Calculated properties

HSE06 run on a-O60Sr20Ti20, C in an interstitial position (remark: this method failed its lab check; a learned potential made the glass) finished: σ[ε(+4/+3)] over sites, level referenced to the VBM = 0.22 eV, σ[ε(+3/+2)] over sites, level referenced to the VBM = 0.73 eV, σ[ε(+2/+1)] over sites, level referenced to the VBM = 0.27 eV, σ[ε(+1/0)] over sites, level referenced to the VBM = 0.36 eV, σ[ε(0/-1)] over sites, level referenced to the VBM = 0.21 eV, σ[ε(-1/-2)] over sites, level referenced to the VBM = 0.48 eV
HSE06 run on amorphous Hf2Si2O5N2, Hf on Si's site (remark: this method failed its lab check in oxides; a learned potential made the glass; the carrier often lies away from the defect) finished: σ[ε(+1/0)] over sites, level referenced to the VBM = 0.18 eV, σ[ε(0/-1)] over sites, level referenced to the VBM = 0.29 eV
HSE06 run on a-Si0.4286N0.5714, Br dopant on a N site (remark: this method failed its lab check in oxides; a learned potential made the glass; the carrier often lies away from the defect) finished: σ[ε(+2/+1)] over sites, level referenced to the VBM = 0.54 eV
HSE06 run on a-O60Y40, Cl in an interstitial position (remark: this method failed its lab check; a learned potential made the glass; the carrier often lies away from the defect) finished: σ[ε(0/-1)] over sites, level referenced to the VBM = 0.14 eV
HSE06 run on a-N40O20Si40, C dopant on a Si site (remark: this method failed its lab check in oxides; a learned potential made the glass) finished: σ[ε(0/-1)] over sites, level referenced to the VBM = 0.66 eV, σ[ε(-1/-2)] over sites, level referenced to the VBM = 0.63 eV, σ[ε(0/-2)] over sites, level referenced to the VBM = 0.43 eV
HSE06 run on amorphous GeO2, Ni on Ge's site (remark: this method failed its lab check; a learned potential made the glass) finished: σ[ε(+1/0)] over sites, level referenced to the VBM = 0.48 eV, σ[ε(0/-1)] over sites, level referenced to the VBM = 0.22 eV, σ[ε(-1/-2)] over sites, level referenced to the VBM = 0.20 eV, σ[ε(+1/-1)] over sites, level referenced to the VBM = 0.27 eV
HSE06 run on a-O66.67Si33.33, Cl in an interstitial position (remark: this method failed its lab check; a learned potential made the glass; HSE06 spreads holes too much in silica) finished: σ[ε(+1/0)] over sites, level referenced to the VBM = 0.31 eV, σ[ε(0/-1)] over sites, level referenced to the VBM = 0.18 eV
HSE06 run on a-Hf18.18La18.18O63.64, Ge dopant on a Hf site (remark: this method failed its lab check; a learned potential made the glass) finished: σ[ε(+1/0)] over sites, level referenced to the VBM = 0.18 eV, σ[ε(0/-1)] over sites, level referenced to the VBM = 0.24 eV, σ[ε(-1/-2)] over sites, level referenced to the VBM = 0.43 eV, σ[ε(0/-2)] over sites, level referenced to the VBM = 0.27 eV
HSE06 run on In0.1429Ga0.1429Zn0.1429O0.5714 glass, Re atom occupying an In site (remark: this method failed its lab check; a learned potential made the glass) finished: σ[ε(+3/+2)] over sites, level referenced to the VBM = 0.23 eV, σ[ε(+2/+1)] over sites, level referenced to the VBM = 0.48 eV